Crystal	Method	Remark	ΦBn [eV]	ΦBp [eV]
film of Cu(111) on ThSe2(001)	r2SCAN+rVV10 with HSE06 band edges	this method failed a lab check: a barrier's change between two metals on one substrate	0.100	0.950
film of Ir(100) on BaSrTi2O6(110) [perovskite (100)]	r2SCAN+rVV10 with HSE06 band edges	this method failed a lab check: a barrier's change between two metals on one substrate	0.528	2.78
Ag3Sn contact on 4H-SiC(000-1)	r2SCAN with HSE06 band edges	this method failed its lab check	2.65	0.49
film of Ti2AlC(0001) on InS(101)	r2SCAN+rVV10 with HSE06 band edges	this method failed a lab check: a barrier's change between two metals on one substrate	0.689	1.20